First-principles data

## F$_5$GaIn$_2$ (P4/mmm)
DFT (r2SCAN) results
energy above the convex hull: 77 meV atom⁻¹
energy of cohesion: 3.82 eV per atom
density ρ: 4.41 g/cm³

## Na$_5$Se$_5$U (C2/m)
r2SCAN+rVV10 results
6d orbital population per U atom (occupied states): 2.6
5f orbital population per U atom (occupied states): 2.9
normalized first moment of the occupied U 5f projected density of states about the VBM: -0.59 eV
4p orbital population per Se atom (occupied states): 4.8
normalized first moment of the occupied Se 4p projected density of states about the VBM: -1.35 eV

## Ca6Sn2NS (Fm-3m), In substituting for Sn, 1 in 8
PET-MAD-S 1.6 (machine-learned potential) results
substitution energy: 0.87 eV

## GeKSe$_3$V (P2$_1$/m)
r2SCAN+rVV10 results
saturation magnetic polarisation J$_s$: 0.16 T

## Y3Pt2Ga9 (Immm)
DFT (r2SCAN) results
Drude plasma frequency: 3.90 eV
Fermi velocity v$_F$ (rms): 6.13 ×10⁵ m/s
ρλ: 21.4 ×10⁻¹⁶ Ω m²
smallest principal plasma frequency: 2.76 eV
maximum Drude plasma frequency: 4.51 eV
resistivity × MFP along the best axis: 16.3 ×10⁻¹⁶ Ω m²

## UAu2In (Fm-3m), (100) surface, ending in half a plane of Au over UIn
DFT (r2SCAN) results
surface energy γ: 1.26 J m⁻²

## AlCu$_3$Y$_4$ (Pmm2)
DFT (r2SCAN) results
⟨q$_{Bader}$⟩(Y): 1.47 e
⟨q$_{Bader}$⟩(Cu): -1.58 e
⟨q$_{Bader}$⟩(Al): -1.13 e

## Na5Ge2 (R-3m)
hybrid DFT (HSE06) results
computed energy band gap: 0.00 eV

## VCu3 (Fm-3m)
DFT (LDA) results
average volume per atom: 11.4 Å3/atom

## BaCu$_2$Ge (Pmmn)
DFT (r2SCAN) results
average volume per atom: 21.8 Å3/atom

## CsGaS2-mC16 (C2/c)
r2SCAN+rVV10 results
5p orbital population per Cs atom (occupied states): 6.0
normalized first moment of the occupied Cs 5p projected density of states about the VBM: -7.45 eV
4s orbital population per Ga atom (occupied states): 0.9
normalized first moment of the occupied Ga 4s projected density of states about the VBM: -6.81 eV
4p orbital population per Ga atom (occupied states): 1.7
3p orbital population per S atom (occupied states): 4.8

## SrCN$_2$ (01$\bar{1}$2)/Bi$_2$Al$_4$O$_9$ (010) interface
r2SCAN+rVV10 results
interface separation energy: 0.41 J m⁻²
smallest cross-interface atomic separation: 2.59 Å
dipole-induced potential shift at the interface: 0.11 eV